Computed values

According to r²SCAN, Sc₂Cu₃Si (space group P6₃/mmc, no. 194) has a unscreened plasma energy of free electrons of 2.99 eV, a least unscreened plasma energy over polarisations of 2.87 eV, a lowest plasmon of 15.33 eV, a sunlight absorbed by an opaque piece of 44 %, a daylight through a 10 nm film of 27 % and a width of hyperbolic range of 0.00 eV.
According to r²SCAN+rVV10, Ba₂OTe (space group P4/nmm, no. 129) (evaluated at temperature T = 300 K) has a lattice thermal conductivity within one 100 nm grain (a) of 3.0 W/(m K), a lattice thermal conductivity within one 100 nm grain (b) of 3.0 W/(m K) and a lattice thermal conductivity within one 100 nm grain (c) of 1.2 W/(m K).
According to r²SCAN, YSc₅In₄ (space group P4/mmm, no. 123) (remark: metallic, and in good metals electrons carry most of the heat) has a bulk over shear modulus of 2.34, a longitudinal sound speed of 4.33 km/s, a transverse sound speed of 2.26 km/s, a mean sound speed of 2.53 km/s, a Debye temperature of 262 K and a minimum lattice thermal conductivity of 0.60 W/(m K).
At the vdW-DF-C09 level, zinc telluride (ZnTe) (space group P6₃/mmc, no. 194) (NiAs-type starting geometry) shows a density of states within about 0.2 eV of the Fermi level of 0.268 states/eV per atom and a mean Fermi velocity of 5.492 10⁵ m/s.
At the r²SCAN with HSE06 band edges level, ZrNi on InP(001) (remark: this method failed its lab check) shows an electron barrier of 0.40 eV and a hole barrier of 0.93 eV.
According to r²SCAN, double perovskite calcium orthotellurate has a net magnetic moment of 0.00 μB per atom.
According to r²SCAN, CaAg₃Al (space group P6₃/mmc, no. 194) has an electrons per atom (filled shells, Ag 4d) of 9.8, a band centre from the Fermi level (filled shells, Ag 4d) of -5.25 eV, an electrons per atom (filled shells, Al 3p) of 2.8 and a band centre from the Fermi level (filled shells, Al 3p) of -3.15 eV.
At the r²SCAN level, CoNi₂ (space group Cmcm, no. 63) shows a mean Bader charge (Co) of 0.18 e and a mean Bader charge (Ni) of -0.09 e.
According to HSE06 + SOC, electrons in AgZnPO4 (space group P21/c) has a Seebeck coefficient at 600 K (doping 1e+18 per cm³) of -492 μV/K, a Seebeck coefficient at 600 K (doping 1e+19 per cm³) of -297 μV/K and a Seebeck coefficient at 600 K (doping 1e+20 per cm³) of -124 μV/K.
At the r²SCAN+rVV10 level, Li₆Nb₅WOF₃₅ (space group P1, no. 1) shows a volume of 11.7 Å³ per atom.
At the r²SCAN level, MgCuAu₆ (space group P4/mmm, no. 123) shows a states at the Fermi level per eV per atom of its element (Cu 3d) of 0.071 and a states at the Fermi level per eV per atom of its element (Au 5d) of 0.097.
At the r²SCAN level, KRu2O8 (space group C2/m) shows a net magnetic moment of 0.09 μB per atom.